{"compound": "CrRuRh₄", "space_group": "C2/m, #12", "method": "r²SCAN", "field gradient Vzz (Cr) [×10²¹ V/m²]": 0.32, "field gradient's asymmetry (Cr)": 0.88, "quadrupole coupling size (Cr) [MHz]": 1.15, "highest NQR line (Cr) [MHz]": 0.644, "field gradient Vzz (Ru) [×10²¹ V/m²]": -2.35, "field gradient's asymmetry (Ru)": 0.07}
{"compound": "Hf₃N₄", "space_group": "C2/m, #12", "system": "S-for-N substitution, Wyckoff 4i, x = 0.15, y = 0, z = 0.34, growth conditions giving the defect its lowest formation energy", "method": "r²SCAN with HSE06 band edges", "remark": "further charges may be stable", "formation energy with Fermi level in mid gap [eV]": 0.91}
{"compound": "CsNi(SCN)₃", "space_group": "P2₁/c, #14", "method": "r²SCAN", "formation energy [eV/atom]": -0.14}
{"compound": "Lu₃BC₃", "space_group": "Cmcm, #63", "method": "r²SCAN", "electron phonon coupling lambda": 0.20, "three lowest branches share of lambda [%]": 8, "superconducting temperature [K]": 0.00, "superconducting temperature anisotropic [K]": 0.00, "Sommerfeld coefficient with phonon enhancement [mJ/(K² mol of formula units)]": 2.1, "states of both spins at Fermi level [per eV per atom]": 0.11}
{"compound": "NaLaO₂", "space_group": "I4₁/amd, #141", "method": "HSE06", "Young's modulus in HSE06 [GPa]": 101, "shear modulus [GPa]": 38, "bulk modulus [GPa]": 90, "Debye temperature [K]": 367}
{"compound": "Ca₂Si", "space_group": "Fm3̄m, #225", "system": "uniaxial strain ε = +1.5% along [001]", "method": "LDA", "energy relative to the unstrained cell [meV/atom]": 1.589, "uniaxial stress, positive in tension [GPa]": 1.229}
{"compound": "Cs₂TeSOF₄", "space_group": "Cm, #8", "method": "r²SCAN", "calculated band gap [eV]": 2.60}
{"compound": "Nb₃WMn₄", "space_group": "Pmmm, #47", "method": "r²SCAN", "nearest neighbours (W–Mn) [Å]": 2.58, "nearest neighbours (Nb–Mn) [Å]": 2.62}
{"compound": "MgZnHg₄Se₄Te₂", "space_group": "Cm, #8", "method": "PET-MAD-S 1.6 (machine-learned potential)", "lowest optical phonon at the zone centre (negative if imaginary) [cm⁻¹]": 22.23}
{"compound": "NbPdPt", "space_group": "Cmcm, #63", "method": "r²SCAN", "colour CIELAB (L*)": 78, "colour CIELAB (a*)": -1, "colour CIELAB (b*)": 1, "colour CIELAB (C*)": 1}
{"compound": "KZn₄P₃", "space_group": "R3̄m, #166", "system": "valence-band holes", "method": "HSE06 + spin-orbit coupling", "Seebeck coefficient at 300 K (doping 1e+18 per cm³) [μV/K]": 497, "Seebeck coefficient at 300 K (doping 1e+19 per cm³) [μV/K]": 305, "Seebeck coefficient at 300 K (doping 1e+20 per cm³) [μV/K]": 136, "Seebeck coefficient at 300 K (doping 1e+21 per cm³) [μV/K]": 19}
{"compound": "ScNi5", "space_group": "P6/mmm", "system": "Al substituting for Ni (6-fold site), 10% Al", "method": "r²SCAN", "remark": "doubtful: two programs disagree under PBEsol", "net spin moment of the cell [μB]": 2.08}
{"compound": "GaAlS₃", "space_group": "Cc, #9", "system": "T/K = 300", "method": "r²SCAN", "frequency below which heat is carried (50%) [cm-1]": 48, "frequency below which heat is carried (90%) [cm-1]": 104}
{"compound": "LiIrCdH₆", "space_group": "F4̄3m, #216", "method": "HSE06", "calculated least direct gap [eV]": 5.21, "calculated band gap with spin-orbit coupling [eV]": 4.42, "calculated least direct gap with spin-orbit coupling [eV]": 4.95}
{"compound": "HfFeIrGa", "space_group": "F4̄3m, #216", "system": "T/K = 300", "method": "r²SCAN", "frequency below which heat is carried in 100 nm grains (50%) [cm-1]": 91, "frequency below which heat is carried in 100 nm grains (90%) [cm-1]": 178}
{"compound": "LaCuTe₂", "space_group": "P4̄2₁m, #113", "method": "r²SCAN+rVV10", "hole mass (in the ab plane) [m_e]": 1.3, "hole mass (along c) [m_e]": 0.70}
{"compound": "InSb₂Se", "space_group": "R3m, #160", "method": "r²SCAN+rVV10", "plasma frequency [eV]": 3.88, "rms Fermi velocity [×10⁵ m/s]": 6.35, "resistivity times mean free path [×10⁻¹⁶ Ω m²]": 22.2, "lowest plasma frequency [eV]": 3.64, "highest plasma frequency [eV]": 3.99, "resistivity times mean free path along best axis [×10⁻¹⁶ Ω m²]": 21.4}
{"compound": "Rb₂GdYTe₄", "space_group": "P3̄m1, #164", "method": "r²SCAN+rVV10 shifted to the HSE06 gap", "refractive index at 589 nm (across c)": 2.88, "refractive index at 589 nm (along c)": 2.61}
{"compound": "NaMgF3", "space_group": "Pnma", "system": "(001) surface, ending in 2 F over F", "method": "r²SCAN", "surface energy [J/m2]": 0.79}
{"compound": "Au₂GeSe₃", "space_group": "Cc, #9", "method": "PBEsol+D3", "calculated smallest direct gap [eV]": 0.864}
{"compound": "TaAlB", "space_group": "Cmcm, #63", "system": "(001) facet, 6.2 Å thick film", "method": "HSE06", "calculated band gap [eV]": 0.00}
{"compound": "La₃SbO₇", "space_group": "Cmcm, #63", "method": "r²SCANh", "electronic permittivity": 3.98, "lowest optical vibration at Γ [cm⁻¹]": 42, "highest vibration at Γ, with the longitudinal shift [cm⁻¹]": 743}
{"compound": "CrPt₆Cu", "space_group": "P4/mmm, #123", "method": "r²SCAN", "remark": "metallic, and in good metals electrons carry most of the heat", "bulk over shear modulus": 2.78, "longitudinal sound speed [km/s]": 4.41, "transverse sound speed [km/s]": 2.17, "mean sound speed [km/s]": 2.44, "Debye temperature [K]": 297, "minimum lattice thermal conductivity [W/(m K)]": 0.82}
{"compound": "Heusler Ru₂HfSn", "method": "PBEsol", "volume [Å³/atom]": 16.2}